DFT results

| compound | symmetry | system | method | remark | result |
|---|---|---|---|---|---|
| monoclinic TbHo3S6 | P21/m | Tb-site vacancy | HSE06 | 4f levels left out | (+/−) defect level above the top of the valence band 0.72 eV; (+/−) defect level below the bottom of the conduction band 1.17 eV; (−/3−) defect level above the top of the valence band 1.04 eV; (−/3−) defect level below the bottom of the conduction band 0.85 eV |
| monoclinic Ga2O3 | - | Ca–Fe complex (Ca_Ga–Fe_Ga) | HSE06 | - | (+/0) defect level above the top of the valence band 0.62 eV; (+/0) defect level below the bottom of the conduction band 3.57 eV; (0/−) defect level above the top of the valence band 1.29 eV; (0/−) defect level below the bottom of the conduction band 2.90 eV |
| 4H-SiC | P63mc | B on C's site next to interstitial F | r²SCAN | B_C–F_i(+4) may not be converged | (4+/2+) defect level above the top of the valence band -0.12 eV |
| Ca2Ge | Pnma | Na on Ca's site, site 4c at 0.02 0.25 0.18 | HSE06 | - | (0/−) defect level above the top of the valence band 0.00 eV; (0/−) defect level below the bottom of the conduction band 0.74 eV |
| tetragonal BaTiO3 | P4mm | substitutional As impurity at the O site, site 1b at 0.5 0.5 0.04 | r2SCAN with HSE06 band edges | further charges may be stable; By its imaginary polar vibration the perfect crystal would distort at 0 K, and these numbers are for the undistorted form | (3+/+) defect level above the top of the valence band 2.32 eV; (3+/+) defect level below the bottom of the conduction band 0.99 eV; (+/0) defect level above the top of the valence band 2.32 eV; (+/0) defect level below the bottom of the conduction band 0.99 eV; (0/−) defect level above the top of the valence band 2.35 eV; (0/−) defect level below the bottom of the conduction band 0.96 eV |
| tetragonal Ga2SiSe | I-42d | Se-site vacancy | HSE06 | further charges may be stable | (2+/0) defect level above the top of the valence band 0.63 eV; (2+/0) defect level below the bottom of the conduction band 1.12 eV; (0/2−) defect level above the top of the valence band 1.23 eV; (0/2−) defect level below the bottom of the conduction band 0.52 eV |
| triclinic Bi3SbO7 | P-1 | O-site vacancy, site 2i at 0.47 0.38 0.18 | HSE06 | further charges may be stable | (2+/0) defect level above the top of the valence band 2.11 eV; (2+/0) defect level below the bottom of the conduction band 1.42 eV |
| cristobalite-like GeSe2 | I-42d | Se-site vacancy | DD-RSH-CAM | - | (2+/0) defect level above the top of the valence band 0.62 eV; (2+/0) defect level below the bottom of the conduction band 2.38 eV; (0/−) defect level above the top of the valence band 1.90 eV; (0/−) defect level below the bottom of the conduction band 1.10 eV; (−/2−) defect level above the top of the valence band 1.98 eV; (−/2−) defect level below the bottom of the conduction band 1.02 eV |
| triclinic Hf7ZrO16 | P1 | Zr interstitial | HSE06 | further charges may be stable | (+/0) defect level above the top of the valence band 4.22 eV; (+/0) defect level below the bottom of the conduction band 1.69 eV |
| orthorhombic BaYCuSe3 | Cmcm | Cu-site vacancy | HSE06 | - | (0/−) defect level above the top of the valence band 0.04 eV; (0/−) defect level below the bottom of the conduction band 1.74 eV |
| yttrium gallium garnet (Y3Ga5O12) | - | Ga-site vacancy, site 24d at 0.38 0 0.25 | r2SCAN with HSE06 band edges | - | (2−/3−) defect level above the top of the valence band 2.70 eV; (2−/3−) defect level below the bottom of the conduction band 2.65 eV |
| cubic Bi3Al5O12 | Ia-3d | substitutional Sn impurity at the Bi site | HSE06 | - | (+/−) defect level above the top of the valence band 2.29 eV; (+/−) defect level below the bottom of the conduction band 2.07 eV |
| Zn2SnO4 | P4122 | interstitial H | r2SCAN with HSE06 band edges | - | (+/0) defect level above the top of the valence band 3.23 eV; (+/0) defect level below the bottom of the conduction band 0.03 eV |
| monoclinic Cu2Ga2SeS3 | C2 | Se-site vacancy | DD-RSH-CAM | - | (2+/0) defect level above the top of the valence band 0.47 eV; (2+/0) defect level below the bottom of the conduction band 2.05 eV; (0/−) defect level above the top of the valence band 2.03 eV; (0/−) defect level below the bottom of the conduction band 0.49 eV; (−/2−) defect level above the top of the valence band 2.05 eV; (−/2−) defect level below the bottom of the conduction band 0.47 eV |
| Be2Si2As3P | C2 | C on As's site, site 4c at 0.25 0.26 0.77 | HSE06 | - | (0/−) defect level above the top of the valence band 0.05 eV; (0/−) defect level below the bottom of the conduction band 1.56 eV |
| double perovskite Sr2InTaO6 | - | substitutional Ti impurity at the Ta site | HSE06 | - | (+/−) defect level above the top of the valence band 1.13 eV; (+/−) defect level below the bottom of the conduction band 4.72 eV; (−/2−) defect level above the top of the valence band 5.09 eV; (−/2−) defect level below the bottom of the conduction band 0.75 eV |
| orthorhombic CuScHfSe4 | Imma | substitutional Mg impurity at the Cu site | HSE06 | further charges may be stable | (+/0) defect level above the top of the valence band 0.59 eV; (+/0) defect level below the bottom of the conduction band 0.00 eV |
| orthorhombic BaNiO2 | Cmcm | substitutional Pr impurity at the Ba site | DD-RSH-CAM | 4f levels left out | (+/0) defect level above the top of the valence band 2.06 eV; (+/0) defect level below the bottom of the conduction band 2.50 eV |
| In3GaO6 | Ia-3 | Mg on Ga's site | DD-RSH-CAM | further charges may be stable | (+/0) defect level above the top of the valence band 1.13 eV; (+/0) defect level below the bottom of the conduction band 2.69 eV; (0/−) defect level above the top of the valence band 1.39 eV; (0/−) defect level below the bottom of the conduction band 2.43 eV |
| Sn3TeSe8 | R-3m | interstitial H | r2SCAN+rVV10 with HSE06 band edges | - | (+/0) defect level above the top of the valence band 0.29 eV; (+/0) defect level below the bottom of the conduction band 0.01 eV |
| diamond-cubic Ge | Fd-3m | C on Ge's site next to interstitial Li | HSE06 | the host may rearrange around C_Ge–Li_i(-1); at or just beyond a band edge in HSE06 | (+/−) defect level above the top of the valence band 0.84 eV; (+/−) defect level below the bottom of the conduction band -0.10 eV |
| amorphous Al2O3 | - | interstitial Pt, mean over sites | HSE06 | this method failed its lab check; a learned potential made the glass | (0/−) defect level above the top of the valence band 4.80 eV; (0/−) defect level below the bottom of the conduction band 0.67 eV; (2+/0) defect level above the top of the valence band 2.23 eV; (2+/0) defect level below the bottom of the conduction band 3.23 eV |
| La2OSeF2 | R-3m | interstitial H | HSE06 | - | (+/−) defect level above the top of the valence band 2.01 eV; (+/−) defect level below the bottom of the conduction band 1.76 eV |
| Al2SbAs | P-4m2 | interstitial Sb | r2SCAN+rVV10 with HSE06 band edges | - | (3+/2+) defect level above the top of the valence band 0.23 eV; (3+/2+) defect level below the bottom of the conduction band 1.10 eV; (+/0) defect level above the top of the valence band 0.53 eV; (+/0) defect level below the bottom of the conduction band 0.80 eV |
| monoclinic BaSn2O3 | C2/c | H in an interstitial position | DD-RSH-CAM | - | (+/−) defect level above the top of the valence band 1.70 eV; (+/−) defect level below the bottom of the conduction band 0.41 eV |
| La2Zr2O7 | C2/m | interstitial O | HSE06 | further charges may be stable | (0/2−) defect level above the top of the valence band 2.89 eV; (0/2−) defect level below the bottom of the conduction band 2.75 eV |
| chalcopyrite CuAlS2 | I-42d | Al interstitial | r2SCAN with HSE06 band edges | - | (0/−) defect level above the top of the valence band 3.09 eV; (0/−) defect level below the bottom of the conduction band 0.06 eV |
| cubic CdZn7Se8 | F-43m | H in an interstitial position | HSE06 | - | (+/−) defect level above the top of the valence band 1.66 eV; (+/−) defect level below the bottom of the conduction band 0.56 eV |
| monoclinic Cu2HgSnTe2Se2 | C2 | substitutional Mg impurity at the Cu site | HSE06 | - | (+/0) defect level above the top of the valence band 0.37 eV; (+/0) defect level below the bottom of the conduction band 0.00 eV |
| GaS | P-6m2 | Ga vacancy, site 2h at 1/3 2/3 0.42 | r2SCAN+rVV10 with HSE06 band edges | further charges may be stable | (0/−) defect level above the top of the valence band 0.11 eV; (0/−) defect level below the bottom of the conduction band 2.29 eV |
| Cu2MgGeTe4 | I-42m | Mg on Ge's site | r2SCAN+rVV10 with HSE06 band edges | further charges may be stable | (0/−) defect level above the top of the valence band 0.05 eV; (0/−) defect level below the bottom of the conduction band 0.82 eV; (−/2−) defect level above the top of the valence band 0.33 eV; (−/2−) defect level below the bottom of the conduction band 0.55 eV |
| tetragonal Ag2BeGeS4 | I-4 | substitutional Fe impurity at the Ge site | HSE06 | - | (0/−) defect level above the top of the valence band 0.49 eV; (0/−) defect level below the bottom of the conduction band 2.17 eV; (−/2−) defect level above the top of the valence band 2.09 eV; (−/2−) defect level below the bottom of the conduction band 0.57 eV |